DFT results

According to GGA-PBEsol, orthorhombic AlB4N5 (Imm2) has a volume of 6.7 Å³/atom.